Simulation summary

crystal  space group  case  functional  remark  result
Pt₉RhSc₂  #123  -  r2SCAN  -  calculated Eg^SOC 0.00 eV
orthorhombic RuAs₂(010)/monoclinic ScAl₃N₄(010) [wurtzite (11-20)] stack  -  -  r²SCAN+rVV10  -  W_sep 1.31 J m-2; shortest nearest-neighbor distance across the interface 1.87 Å; interface dipole potential step ΔV 1.36 eV
fergusonite lutetium orthoniobate  #15  Nb_Lu, in the growth that favours it most  r²SCAN with HSE06 band edges  further charges may be stable  defect formation energy of the +2 charge state for EF at the valence band edge -6.09 eV
CoMn₃Si₄(011̄2)  #146  -  r2SCAN  -  surface energy σ 1.78 J m-2
β-manganese(IV) oxide  -  -  r²SCAN+U  -  average phonon frequency of the Mn atoms 336 cm-1; average phonon frequency of the O atoms 499 cm-1
Bi₃Ba₄NaO  #140  -  r²SCAN+rVV10  -  calculated direct gap Eg,dir with spin-orbit coupling included 0.77 eV
Im-3m W(110) on R-3m SrCN2(01-12)  -  -  r²SCAN+rVV10  -  shortest nearest-neighbor distance across the interface 2.12 Å; interface dipole potential step ΔV 2.71 eV
non-crystalline Ti₀.₆₂Ba₀.₁₉Si₀.₁₂Bi₀.₀₇Ox  -  -  r²SCAN+rVV10  a learned potential made the glass  ρ 4.48 g/cc
Al₂Zn₇Hf₃  #166  -  r2SCAN  -  incompressibility 118 GPa
Rb2LiVS4  Fddd  -  r²SCANh  -  calculated band gap 2.53 eV
Ga₂Sr₃O₆  #139  -  r2SCAN  -  first-order pressure coefficient of the electronic gap 37.9 meV/GPa; calculated change in band gap per unit volumetric strain -4.76 eV; calculated change in the smallest direct energy gap per unit volumetric strain -5.03 eV; K 126 GPa
C₉H₁₃NO₃  #4  -  r²SCAN+rVV10  -  mean Bader effective charge QB of C 0.23 e; mean Bader effective charge QB of H 0.22 e; mean Bader effective charge QB of O -1.24 e; mean Bader effective charge QB of N -1.17 e
Al₂Co(111)  #227  no spin  r2SCAN  -  E_vac − EF 3.73 eV
non-crystalline Te₀.₈₆Ge₀.₁₄  -  -  r²SCAN+rVV10  a learned potential made the glass; this method failed its lab check; its conductivities tend to be low  κAF at 600 K 0.130 W/(m K)
Pd₄Ti₂ZrSb₄  #6  -  r2SCAN  -  enthalpy of formation -0.63 eV/atom
GaPd₂Mg₂Sc  #26  -  r2SCAN  -  interband contribution to ε2 at 0.5 eV 110; interband contribution to ε2 at 0.75 eV 63; interband contribution to ε2 at 1 eV 38; interband contribution to ε2 at 1.25 eV 27; interband contribution to ε2 at 1.5 eV 24; interband contribution to ε2 at 2 eV 17
NiTlRbCl₆  #149  -  r²SCAN+U+rVV10  -  centroid of the occupied Ni 3d PDOS (E_VBM = 0) -2.77 eV; chlorine 3p occupation number per atom 5.5; centroid of the occupied Cl 3p PDOS (E_VBM = 0) -1.42 eV
FeCo2In  P4/mmm  -  rMS-RPBEl  doubtful: it includes the strain energy of another functional's geometry  enthalpy of formation 0.06 eV/atom
zinc blende ZnSe  #216  Ru_Zn  r²SCAN with HSE06 band edges  -  zero-phonon line energy E_ZPL for capture of an electron by the defect with charge +1 1.30 eV; reorganization energy for electron capture by the q = +1 defect 0.29 eV; average phonon energy for electron capture in charge state +1 21 meV; Huang–Rhys factor (lower bound) for electron capture in the +1 charge state 13.9; classical electron capture barrier for charge state +1 0.87 eV; luminescence band maximum for radiative capture of an electron by the defect with charge +1 1.01 eV
Cu₂Pt₄Fe₃  #12  -  r2SCAN  -  g(EF) 0.39 per eV per atom
L12 ZrPt3  Pm-3m  -  BEEF-vdW  -  lowest zone-center optical phonon frequency (negative if imaginary) 107.1 cm-1
Ca₁₀VO₂₄P₅F₂  #6  -  r2SCAN  -  closest P–O contact distance 1.53 Å; closest V–O contact distance 1.69 Å; closest Ca–F contact distance 2.29 Å; closest Ca–O contact distance 2.29 Å
AuRuSc₂  #123  -  r2SCAN  -  incompressibility 132 GPa
fluorite calcium difluoride  -  O_F  HSE06  -  net spin magnetic moment ms at defect charge 0 1 μ_B; net spin magnetic moment ms at defect charge -1 0 μ_B
SnGa₇Ba₂  #99  -  r²SCAN+rVV10  -  E_surf for the lowest-energy termination of the most easily formed face 0.49 J m-2; Φ (lowest-energy face, lowest-energy termination) 3.75 eV
Au₂Pt₉Mn  #123  -  vdW-DF-cx  -  magnetic moment 0.37 μB per atom
MnKCl₂F  #123  -  r²SCAN+U  -  ab-plane effective electron mass 0.39 mₑ; electron effective mass along c 0.58 mₑ
AuIr₂Nb₂  #127  -  r2SCAN  -  interband contribution to ε2 at 0.5 eV 72; interband contribution to ε2 at 0.75 eV 50; interband contribution to ε2 at 1 eV 32; interband contribution to ε2 at 1.25 eV 24; interband contribution to ε2 at 1.5 eV 21; interband contribution to ε2 at 2 eV 23
Au₂RuLa₆  #14  -  r2SCAN  -  principal component of the electric field gradient at the ruthenium site 2.77 ×10²¹ V/m²; ruthenium electric field gradient (EFG) asymmetry parameter 0.87; unsigned quadrupole coupling constant (QCC) of Ru 30.8 MHz; highest NQR transition frequency for Ru 8.31 MHz
In(SeO3)(OH)  P-1  -  r2SCAN  -  elastic tensor component C11 95.4 GPa; elastic tensor component C12 24.5 GPa; elastic tensor component C13 22.4 GPa; elastic tensor component C22 65.6 GPa; elastic tensor component C23 29.7 GPa; elastic tensor component C33 67.4 GPa
copper zinc silicon selenide  #31  -  r2SCAN  -  elastic tensor component C11 112 GPa; elastic tensor component C12 53.0 GPa; elastic tensor component C13 40.1 GPa; elastic tensor component C22 112 GPa; elastic tensor component C23 41.3 GPa; elastic tensor component C33 144 GPa
VCaO₃  #15  -  HSE06  -  high-frequency dielectric constant 5.86; RI 2.42; birefringence 0.154; normal-incidence reflectance below the band gap 0.173; electronic polarizability 7.95 Å³ per formula unit